[HSE06+D3] CSe2 (#166): volume of the conventional unit cell (hexagonal axes, 9 atoms) = 310.6 Å³
[r2SCAN+rVV10] Zn7BiO3F13 (#2): volume of the conventional unit cell (48 atoms) = 549.6 Å³, volume per atom = 11.45 Å³
[MACE-MPA-0 (machine-learned potential)] Mo4W5 (#139): volume of the conventional unit cell = 285.7 Å³, number of formula units Z = 2
[DFT-PBEsol] GaAgCs2Cl6 (#225): volume of the conventional unit cell (40 atoms) = 1042 Å³
[DFT-PBE] RuCdP2 (#160): volume of the conventional unit cell (hexagonal axes) = 254.7 Å³, number of atoms in the cell = 12
[DFT (r2SCAN)] Cu5Rh (#38): volume of the conventional unit cell (Z = 2) = 144.1 Å³
[rev-vdW-DF2] TiMnSe3 (#160) (remark: not the ground state): volume of the conventional unit cell (hexagonal axes) = 309.0 Å³, number of formula units Z = 3, volume per atom = 20.60 Å³
[hybrid DFT (HSE06)] HP-Bi2O3 (P31c): volume of the conventional unit cell (20 atoms) = 325.8 Å³, volume per atom = 16.29 Å³
[PET-OMAD-S+D3(BJ) (machine-learned potential)] InAlPAs (#24): volume of the conventional unit cell = 373.0 Å³, number of formula units Z = 4, volume per atom = 23.31 Å³
[DFT (r2SCAN)] Ta8Tm7SrC16 (#2): volume of the conventional unit cell = 413.8 Å³, number of atoms in the cell = 32
[MACE-MPA-0 (machine-learned potential)] Zn2CdO3 (#156): volume of the conventional unit cell = 82.94 Å³, number of formula units Z = 1
[r2SCANh] BiLaRa2O6 (#164): volume of the conventional unit cell (10 atoms) = 210.3 Å³
[DFT (r2SCAN)] Mn2BiSb (Pmmn): volume of the conventional unit cell (8 atoms) = 183.8 Å³
[EAM (force field)] Al2PdPt8 (#12): volume of the conventional unit cell = 329.7 Å³, number of formula units Z = 2
[DFT (r2SCAN)] CdK6O4 (#186): volume of the conventional unit cell = 429.7 Å³, number of atoms in the cell = 22
[DFT (r2SCAN)] CuEuSi (#194): volume of the conventional unit cell = 125.1 Å³, number of atoms in the cell = 6
[DFT (r2SCAN)] ZrHf3Si2 (#42): volume of the conventional unit cell = 450.0 Å³, number of formula units Z = 4
[DFT-PBEsol] Lu3GeS2 (#15): volume of the conventional unit cell (24 atoms) = 485.8 Å³
[r2SCAN+rVV10] TiZr2Te2 (#139): volume of the conventional unit cell = 246.9 Å³, number of atoms in the cell = 10
[hybrid DFT (HSE06)] Mg4Ca2Eu3Ba3 (#139) (remark: not the ground state): volume of the conventional unit cell = 1033 Å³, number of formula units Z = 2
[vdW-DF2] InTe (#12): volume of the conventional unit cell (8 atoms) = 333.0 Å³
[DFT-PBEsol] Co3Ti3SiGe2 (#174): volume of the conventional unit cell = 117.4 Å³, number of atoms in the cell = 9, volume per atom = 13.05 Å³
[DFT (r2SCAN)] CuLuO3 (#62): volume of the conventional unit cell = 216.2 Å³, number of atoms in the cell = 20
[PET-OMat-S (machine-learned potential)] FePd2Ni4 (C2/m): volume of the conventional unit cell (Z = 2) = 169.7 Å³, volume per atom = 12.12 Å³
[DFT-PBE] AlScCu2O4 (#164): volume of the conventional unit cell (Z = 1) = 93.55 Å³
[DFT (LDA)] CsCl-type YRh: volume of the conventional unit cell = 37.70 Å³, number of formula units Z = 1
[DFT (r2SCAN)] LiRhGa2 (Fm-3m): volume of the conventional unit cell = 216.8 Å³, number of formula units Z = 4
[MACE-MPA-0 (machine-learned potential)] Bi2Zn4O (#139): volume of the conventional unit cell = 273.0 Å³, number of atoms in the cell = 14
[DFT-PBEsol] Cu2CaO4 (#53): volume of the conventional unit cell = 169.2 Å³, number of formula units Z = 2, volume per atom = 12.08 Å³
[DFT (r2SCAN)] MnW3B4 (#25): volume of the conventional unit cell (Z = 1) = 79.60 Å³
[GFN1-xTB (tight binding)] NbWS2Se2 (#156): volume of the conventional unit cell (6 atoms) = 105.5 Å³, volume per atom = 17.58 Å³
[DFT (r2SCAN)] Cd4SeTe3 (P4/mmm): volume of the conventional unit cell = 215.5 Å³, number of formula units Z = 1, volume per atom = 26.93 Å³